Rb4NbO4 (C2/m)
functional: PBEsol+DMFT
largest lasting moment of a d shell in the paramagnet: 0.832 μB
largest instantaneous moment of a d shell: 1.568 μB

Ti4MnSe8 (F-43m)
functional: PBEsol+DMFT
largest lasting moment of a d shell in the paramagnet: 4.303 μB
largest instantaneous moment of a d shell: 4.367 μB

Fe6Si (R-3m), at 2.5 GPa
functional: PBEsol+DMFT
largest lasting moment of a d shell in the paramagnet: 2.027 μB
largest instantaneous moment of a d shell: 2.429 μB

HfNiSi2 (Pmn2_1)
functional: PBEsol+DMFT
largest lasting moment of a d shell in the paramagnet: 0.021 μB
largest instantaneous moment of a d shell: 0.974 μB
mass enhancement of the quasiparticles: 1.042

TiPt2Al (P4/mmm), -3% biaxial strain in the (001) plane
functional: PBEsol+DMFT
largest lasting moment of a d shell in the paramagnet: 0.224 μB
largest instantaneous moment of a d shell: 1.628 μB
mass enhancement of the quasiparticles: 1.190

FeIr3Ga2 (P4/mmm)
functional: PBEsol+DMFT
largest lasting moment of a d shell in the paramagnet: 2.858 μB
largest instantaneous moment of a d shell: 3.010 μB

Pt6Mn5Ru (C2/m)
functional: PBEsol+DMFT
remark: not the ground state
largest lasting moment of a d shell in the paramagnet: 3.685 μB
largest instantaneous moment of a d shell: 3.830 μB

W3Cr (Pm-3n)
functional: PBEsol+DMFT
largest lasting moment of a d shell in the paramagnet: 0.202 μB
largest instantaneous moment of a d shell: 1.998 μB
mass enhancement of the quasiparticles: 1.132

D022 VPd3 (I4/mmm), -2% biaxial strain in the (001) plane
functional: PBEsol+DMFT
largest lasting moment of a d shell in the paramagnet: 0.961 μB
largest instantaneous moment of a d shell: 2.176 μB
mass enhancement of the quasiparticles: 1.715

RuTlTeO6 (P312)
functional: PBEsol+DMFT
largest lasting moment of a d shell in the paramagnet: 0.898 μB
largest instantaneous moment of a d shell: 1.671 μB
mass enhancement of the quasiparticles: 2.069

Cr4NiGaS8 (F-43m), neutral S-on-Cr antisite, 28-atom cell
functional: PBEsol+DMFT
largest lasting moment of a d shell in the paramagnet: 2.998 μB
largest instantaneous moment of a d shell: 3.248 μB

La3Co2Ni4 (C2/m)
functional: PBEsol+DMFT
largest lasting moment of a d shell in the paramagnet: 0.443 μB
largest instantaneous moment of a d shell: 1.503 μB
mass enhancement of the quasiparticles: 1.582

stannite Cu2HgSiTe4, Ru incorporated on the Si sublattice, 1 in 5
functional: PBEsol+DMFT
largest lasting moment of a d shell in the paramagnet: 0.038 μB
largest instantaneous moment of a d shell: 1.406 μB

Sr3Cu2Fe2O5S2 (I4/mmm)
functional: PBEsol+DMFT
largest lasting moment of a d shell in the paramagnet: 4.634 μB
largest instantaneous moment of a d shell: 4.668 μB

CoNi4Al5 (P3m1), at 8 GPa
functional: PBEsol+DMFT
largest lasting moment of a d shell in the paramagnet: 0.475 μB
largest instantaneous moment of a d shell: 1.480 μB
mass enhancement of the quasiparticles: 1.513

Sc2TiN (Immm)
functional: PBEsol+DMFT
largest lasting moment of a d shell in the paramagnet: 0.166 μB
largest instantaneous moment of a d shell: 1.567 μB
mass enhancement of the quasiparticles: 1.101

SrCaPd2CuGe3 (P1), +1% uniaxial strain along [001]
functional: PBEsol+DMFT
largest lasting moment of a d shell in the paramagnet: 0.025 μB
largest instantaneous moment of a d shell: 0.702 μB
mass enhancement of the quasiparticles: 1.008

Y2CoPdC (P4/mmm)
functional: PBEsol+DMFT
largest lasting moment of a d shell in the paramagnet: 0.207 μB
largest instantaneous moment of a d shell: 1.481 μB
mass enhancement of the quasiparticles: 1.218

BaRhSi (P2_13)
functional: PBEsol+DMFT
largest lasting moment of a d shell in the paramagnet: 0.032 μB
largest instantaneous moment of a d shell: 1.061 μB
mass enhancement of the quasiparticles: 1.035

ordered Hf2.5Ti0.5Sn (I4/mmm)
functional: PBEsol+DMFT
largest lasting moment of a d shell in the paramagnet: 0.415 μB
largest instantaneous moment of a d shell: 1.669 μB
mass enhancement of the quasiparticles: 1.111

Ti2Ge (I4/mmm)
functional: PBEsol+DMFT
largest lasting moment of a d shell in the paramagnet: 0.093 μB
largest instantaneous moment of a d shell: 1.647 μB
mass enhancement of the quasiparticles: 1.182

AuAgCo6In4 (P3m1)
functional: PBEsol+DMFT
largest lasting moment of a d shell in the paramagnet: 1.868 μB
largest instantaneous moment of a d shell: 1.967 μB

CuNiO2 (C2/m)
functional: PBEsol+DMFT
largest lasting moment of a d shell in the paramagnet: 1.413 μB
largest instantaneous moment of a d shell: 1.675 μB
mass enhancement of the quasiparticles: 3.624

CoCu3Pt4 (P4/mmm), on the lattice of CoCu3Al4
functional: PBEsol+DMFT
largest lasting moment of a d shell in the paramagnet: 1.774 μB
largest instantaneous moment of a d shell: 1.970 μB

MnFeSe2 (P-4m2), +3% uniaxial strain along [001], other dimensions held
functional: PBEsol+DMFT
largest lasting moment of a d shell in the paramagnet: 2.556 μB
largest instantaneous moment of a d shell: 3.040 μB

Nb2Co2GaAs (I-42d)
functional: PBEsol+DMFT
largest lasting moment of a d shell in the paramagnet: 0.000 μB
largest instantaneous moment of a d shell: 1.713 μB

VSn2Se6 (C2/m)
functional: PBEsol+DMFT
largest lasting moment of a d shell in the paramagnet: 1.276 μB
largest instantaneous moment of a d shell: 2.071 μB
mass enhancement of the quasiparticles: 2.050

Cu2NiAsS4 (I-42m), (1 0 0)-oriented surface, 5.2 Å film
functional: PBEsol+DMFT
largest lasting moment of a d shell in the paramagnet: 0.304 μB
largest instantaneous moment of a d shell: 1.049 μB
mass enhancement of the quasiparticles: 1.482

Ba2NiF6 (P-3m1)
functional: PBEsol+DMFT
largest lasting moment of a d shell in the paramagnet: 1.929 μB
largest instantaneous moment of a d shell: 1.947 μB

CoMo3 (Immm), +1% uniaxial strain along [001], other dimensions held
functional: PBEsol+DMFT
largest lasting moment of a d shell in the paramagnet: 0.901 μB
largest instantaneous moment of a d shell: 1.764 μB
mass enhancement of the quasiparticles: 2.022

Rh6CuNiAl4 (I4/mmm)
functional: PBEsol+DMFT
largest lasting moment of a d shell in the paramagnet: 0.785 μB
largest instantaneous moment of a d shell: 1.152 μB

CoSc2O (R-3m)
functional: PBEsol+DMFT
largest lasting moment of a d shell in the paramagnet: 0.264 μB
largest instantaneous moment of a d shell: 1.433 μB
mass enhancement of the quasiparticles: 1.302